DFT results

Compound; Space group; Theory; Remark; Result
AsSbSnZn; I212121, #24; r2SCAN+rVV10; -; "single-crystal elastic constant C11 82.5 GPa; single-crystal elastic constant C12 43.4 GPa; single-crystal elastic constant C13 42.4 GPa; single-crystal elastic constant C22 82.3 GPa; single-crystal elastic constant C23 42.2 GPa; single-crystal elastic constant C33 84.2 GPa"
Cd2CuInSe4; Cm, #8; r2SCAN+rVV10; -; single-crystal elastic constant C46 -0.8 GPa
Al12Co7; P-1, #2; r2SCAN meta-GGA; -; "single-crystal elastic constant C11 275 GPa; single-crystal elastic constant C12 82.4 GPa; single-crystal elastic constant C13 90.0 GPa; single-crystal elastic constant C22 303 GPa; single-crystal elastic constant C23 87.7 GPa; single-crystal elastic constant C33 270 GPa"
C5H12MnN2O9; P-1; r2SCAN+U+rVV10; -; "single-crystal elastic constant C11 53.1 GPa; single-crystal elastic constant C12 16.2 GPa; single-crystal elastic constant C13 17.4 GPa; single-crystal elastic constant C22 30.2 GPa; single-crystal elastic constant C23 26.8 GPa; single-crystal elastic constant C33 66.1 GPa"
O6RbSV; P212121, #19; r2SCAN meta-GGA; -; "single-crystal elastic constant C11 55.8 GPa; single-crystal elastic constant C12 19.3 GPa; single-crystal elastic constant C13 23.2 GPa; single-crystal elastic constant C22 29.9 GPa; single-crystal elastic constant C23 24.3 GPa; single-crystal elastic constant C33 32.5 GPa"
C12H17KO; P21, #4; r2SCAN+rVV10; elastically unstable; "single-crystal elastic constant C44 -0.6 GPa; single-crystal elastic constant C55 4.2 GPa; single-crystal elastic constant C66 6.0 GPa; single-crystal elastic constant C15 0.1 GPa; single-crystal elastic constant C25 1.0 GPa; single-crystal elastic constant C35 2.3 GPa"
AlCa2FO3; P4/nmm, #129; r2SCAN meta-GGA; -; "single-crystal elastic constant C11 226 GPa; single-crystal elastic constant C12 114 GPa; single-crystal elastic constant C13 78.6 GPa; single-crystal elastic constant C33 222 GPa; single-crystal elastic constant C44 60.0 GPa; single-crystal elastic constant C66 122 GPa"
Cu6Zn2Al; C2/m; r2SCAN meta-GGA; -; single-crystal elastic constant C46 -7.1 GPa
La4O7Pt; C2/m, #12; r2SCAN meta-GGA; -; "single-crystal elastic constant C11 248 GPa; single-crystal elastic constant C12 115 GPa; single-crystal elastic constant C13 90.2 GPa; single-crystal elastic constant C22 291 GPa; single-crystal elastic constant C23 64.1 GPa; single-crystal elastic constant C33 147 GPa"
Ni2P3Pd4; Amm2, #38; r2SCAN meta-GGA; -; "single-crystal elastic constant C44 46.3 GPa; single-crystal elastic constant C55 9.1 GPa; single-crystal elastic constant C66 39.9 GPa"
AsGa3SeTe2; Cm, #8; r2SCAN+rVV10; -; single-crystal elastic constant C46 5.6 GPa
AsSbSe3; Pnma, #62; r2SCAN+rVV10; -; "single-crystal elastic constant C44 13.9 GPa; single-crystal elastic constant C55 11.6 GPa; single-crystal elastic constant C66 33.2 GPa"
Bi25O38; P1, #1; r2SCAN meta-GGA; -; "single-crystal elastic constant C11 73.0 GPa; single-crystal elastic constant C12 24.8 GPa; single-crystal elastic constant C13 28.5 GPa; single-crystal elastic constant C22 76.8 GPa; single-crystal elastic constant C23 17.6 GPa; single-crystal elastic constant C33 75.6 GPa"
B2Mn2Rh5Si; P4/mbm, #127; r2SCAN meta-GGA; -; "single-crystal elastic constant C11 364 GPa; single-crystal elastic constant C12 180 GPa; single-crystal elastic constant C13 145 GPa; single-crystal elastic constant C33 434 GPa; single-crystal elastic constant C44 108 GPa; single-crystal elastic constant C66 100 GPa"
CoHf2Sb; P21/m, #11; r2SCAN meta-GGA; -; "single-crystal elastic constant C44 95.8 GPa; single-crystal elastic constant C55 65.2 GPa; single-crystal elastic constant C66 82.8 GPa; single-crystal elastic constant C15 -25.0 GPa; single-crystal elastic constant C25 0.7 GPa; single-crystal elastic constant C35 -10.6 GPa"
Ruddlesden-Popper Ba2SnO4; I4/mmm; r2SCAN meta-GGA; -; "single-crystal elastic constant C11 197 GPa; single-crystal elastic constant C12 56.4 GPa; single-crystal elastic constant C13 71.1 GPa; single-crystal elastic constant C33 198 GPa; single-crystal elastic constant C44 43.6 GPa; single-crystal elastic constant C66 67.5 GPa"